## zirconium molybdenum silicide (ZrMoSi) in Pnma
r2SCAN meta-GGA results
volume of the conventional unit cell (12 atoms): 202.3 Å³

## neodymium aluminum selenide (Nd3AlSe6) in Cmc2_1
r²SCAN+rVV10 results
volume of the conventional unit cell: 1111 Å³
number of atoms in the cell: 40

## CaMg2P2O8 in P-3
mBEEF results
volume of the conventional unit cell (13 atoms): 175.5 Å³

## VTe2 in P-3m1
rVV10 results
volume of the conventional unit cell: 79.76 Å³
number of formula units Z: 1